Simulation summary

- orthorhombic Al<sub>7</sub>P<sub>3</sub>As<sub>3</sub>Sb in Imm2, no. 44, V<sub>Al</sub>[0] defect (site 3 of 7), 28-atom cell, from the pure elements: r2SCAN+rVV10 (remark: doubtful: it includes the strain energy of another functional's geometry) defect formation energy 4.02 eV
- trigonal MgHgS<sub>2</sub> in P3m1, no. 156, at 300 K: r²SCAN heat-carrier mean free path (median) 14 nm, median velocity of the phonons responsible for heat conduction 2.8 km s⁻¹, median τ of heat-carrying phonons 4.6 ps
- film of Hf<sub>2</sub>Te(001) on cubic ZrO<sub>2</sub>(110): r2SCAN+rVV10 with HSE06 band edges (remark: this method failed a lab check: a barrier's change between two metals on one substrate) barrier height Φ<sub>Bn</sub> 0.23 eV, barrier height Φ<sub>Bp</sub> 4.77 eV
- monoclinic K<sub>2</sub>Sr<sub>3</sub>I<sub>8</sub> in C2/m, no. 12: r2SCAN+rVV10 hole effective mass at 2° from the a* axis 4.8 m₀, hole mass along the b-axis 7.5 m₀, hole effective mass m<sub>h</sub>* at 2° from [001] 17 m₀
- orthorhombic NiRhZn<sub>6</sub> in Fmmm, no. 69: r²SCAN DOS(E<sub>F</sub>) 0.34 per eV per atom
- Ba6Sr23 in Fm-3m: r²SCAN mean atomic volume 62.3 Å³ per atom
- tetragonal RuAuAl<sub>2</sub> in P4/mmm, no. 123: r²SCAN modulus of the aluminum nuclear quadrupole coupling e²Qq/h 1.11 MHz, highest Al NQR frequency 0.333 MHz
- monoclinic CaLa<sub>2</sub>Au<sub>8</sub> in C2/m, no. 12: r²SCAN C46 6.2 GPa